Within r2SCAN+rVV10, a (110)-oriented BiO$_2$ surface (space group C2/c) is found to have a surface electron affinity (semilocal DFT) of 4.39 eV and a surface semi-local DFT ionization potential (IP) of 5.75 eV.

a (001)-oriented alpha-F$_4$PbSn surface was studied in r2SCAN+rVV10 (remark: the crystal distorts in a learned potential), where its surface electron affinity (semilocal DFT) equals 2.34 eV and its surface semi-local DFT ionization potential (IP) equals 5.96 eV.

Within r2SCAN+rVV10, a (0001)-oriented FNTh surface (space group R$\bar{3}$m) is found to have a surface electron affinity (semilocal DFT) of 1.75 eV and a surface semi-local DFT ionization potential (IP) of 4.30 eV.

Within r2SCAN+rVV10, a (001)-oriented FeO$_6$SrTe surface (space group C2) (remark: about 2.2 eV more on a face of like energy; a learned potential puts a cut that couldn't be used 0.18 J/m² lower) is found to have a surface electron affinity (semilocal DFT) of 2.76 eV and a surface semi-local DFT ionization potential (IP) of 3.61 eV.

Within r2SCAN+rVV10, a (001)-oriented Br$_2$ClRb$_3$ surface (space group I4/mmm) is found to have a surface electron affinity (semilocal DFT) of 1.38 eV and a surface semi-local DFT ionization potential (IP) of 6.33 eV.

a (01$\bar{1}$5)-oriented F$_6$ScTl surface (space group R$\bar{3}$) was studied in r2SCAN+rVV10 (remark: about 0.5 eV more on a face of like energy), where its surface electron affinity (semilocal DFT) equals 5.67 eV and its surface semi-local DFT ionization potential (IP) equals 10.28 eV.

Within r²SCAN, a (010)-oriented InO$_4$Ta surface (space group C2/c) is found to have a surface electron affinity (semilocal DFT) of 4.52 eV and a surface semi-local DFT ionization potential (IP) of 8.05 eV.